{"compound": "Co2 F8 Pb1", "space_group": "I-42m", "method": "r2SCAN+U", "magnetization M [μB/atom]": 0.00}